defect chalcopyrite zinc gallium telluride, Te<sub>Ga</sub> defect, on the 2c site with fractional coordinates (0, 0.5, 0.25) by HSE06 => trap level E<sub>t</sub> − E<sub>v</sub> (+/0) 0.62 eV, trap depth E<sub>c</sub> − E<sub>t</sub> (+/0) 1.18 eV, trap level E<sub>t</sub> − E<sub>v</sub> (0/-) 0.99 eV, trap depth E<sub>c</sub> − E<sub>t</sub> (0/-) 0.81 eV, trap level E<sub>t</sub> − E<sub>v</sub> (-/2-) 1.68 eV, trap depth E<sub>c</sub> − E<sub>t</sub> (-/2-) 0.12 eV
sphalerite (zinc(II) sulfide), Zn<sub>i</sub> defect by DD-RSH-CAM (remark: further charges may be stable) => trap level E<sub>t</sub> − E<sub>v</sub> (2+/0) 3.34 eV, trap depth E<sub>c</sub> − E<sub>t</sub> (2+/0) 0.74 eV